Simulation summary

At the r2SCAN meta-GGA level, ilmenite-type zinc metasilicate [R-3] shows a magnetic moment of 0.00 μB/atom.
At the r2SCAN+rVV10 level, gallium monochloride [Cmcm] shows a magnetic moment of 0.00 μB/atom.
According to r2SCAN meta-GGA, MoTcRuZn [P4/nmm] has a magnetic moment of 0.00 μB/atom.
At the r2SCAN+U+rVV10 level, Sr3Mn2O5(OH)2 [C2] shows a magnetic moment of 0.00 μB/atom.